First-principles data

| Compound | Symmetry | Method | Remark | Formation energy [eV per atom] | lab value |
|---|---|---|---|---|---|
| Eu(BF4)2 | C2/m | r2SCAN | - | -3.42 | - |
| Sr₂P₄O₁₂·6H₂O | P1̄ | r2SCAN | - | -1.89 | Sr(H2PO4)2(H2O) (phase not stated): formation enthalpy = -819.4 kcal/mol (298 K) |
| LuAg4 | I4/m | HSE06 | - | -0.21 | - |
| CoS₃TlZr | P2₁/m | r2SCAN | - | -1.14 | - |
| BaNiP₂Rh | I4̄m2 | r2SCAN | - | -0.95 | - |
| SSeTe₂Zr₂ | Cm | rVV10 | - | -1.17 | - |
| Ba₆O₈Zr | Fm3̄m | r2SCAN+rVV10 | - | -3.05 | - |
| Cu₂Sc₃Zn | P4/mmm | PET-OMat-S (machine-learned potential) | - | -0.31 | - |
| AcBi₂Na₃S₆ | C2/m | r2SCAN+rVV10 | - | -1.30 | - |
| NbFe5Al4 | P4/mmm | r2SCAN | - | -0.16 | - |
| NpS₈Tl₃U₃ | R3̄m | r2SCAN+rVV10 | - | -1.46 | - |
| BiCsNaRb | P6₃mc | r2SCAN+rVV10 | - | -0.51 | - |
| Ga₃InLa₂Pd₄ | P4̄m2 | r2SCAN | - | -0.84 | - |
| Ga₂OTi₆ | Fm3̄m | LDA | doubtful: it includes the strain energy of another functional's geometry | -1.00 | - |
| Ag₂Ba₂H₂SeTe | P4mm | PET-MAD-S 1.6+D3(BJ) (machine-learned potential) | - | -0.93 | - |
| Te₆TiV₂ | P1̄ | r2SCAN+rVV10 | - | -0.57 | - |
| F₆MnSr | Fm3̄m | r2SCAN+U | - | -3.21 | - |
| Al₇Au₂Y₃ | Cmmm | r2SCAN | - | -0.61 | - |
| CoGa₂PtTe₆ | P2₁/m | r2SCAN+rVV10 | - | -0.32 | - |
| Al₅Mn₃ | Cmmm | SevenNet-0 (machine-learned potential) | doubtful: it relaxed to a cell whose proportions differ from the given one's by over 8% | -0.27 | - |
| CsLiTe₂Zn | P3m1 | PBEsol | - | -0.80 | - |
| Al₂Co₃Cu₃ | Amm2 | vdW-DF2 | doubtful: it includes the strain energy of another functional's geometry | -0.07 | - |
| monoclinic O₄WZn | - | vdW-DF3-opt2 | - | -2.11 | formation enthalpy = -293 kcal/mol (298 K) |
| GeH₂I₂ | C2/m | r2SCAN+rVV10 | - | -0.17 | - |
| Ga₂LaSc₂ | I4/mmm | MS-PBEl | - | -0.53 | - |
| chalcopyrite AgAlS2 | I-42d | TM | - | -0.73 | - |
| MnTi4N5 | I4/m | r2SCAN | - | -1.66 | - |
| AgMo₂O₈Y | P1̄ | r2SCAN | - | -2.29 | - |
| Ir6Ga3Sn2B2 | P-62m | r2SCAN | - | -0.42 | - |
| MoSnTi₂ | P4/mmm | HSE06 | - | -0.36 | - |
| Ga₂Mg₈Sn | C2/m | r2SCAN | - | -0.11 | - |
| L10 CdPt | - | r2SCAN | - | -0.41 | - |